P in place of Si at the interface of C54-TiSi2(010) on Si(001), 1.35×10¹⁴ per cm²; r2SCAN meta-GGA (remark: a nearly equal site gives another shift; the contact is strongly strained; an idealized interface; this method failed its lab check); energy relative to the main interface site (in place of Si, in the third atomic layer of C54-TiSi2) 0.14 eV; energy relative to the main interface site (in place of Si, in the interior of C54-TiSi2) 0.16 eV
graded SiO2/Si(001) interface containing interstitial potassium, 1.69×10¹⁴ atoms/cm²; HSE06 hybrid DFT (remark: energies inside the insulator are largely the cost of charging the slab; a lone dopant may differ; an idealized interface; this method failed its lab check); energy relative to the main interface site (as an interstitial, in the interior of Si) 5.51 eV; energy relative to the main interface site (as an interstitial, in the interface) 0.00 eV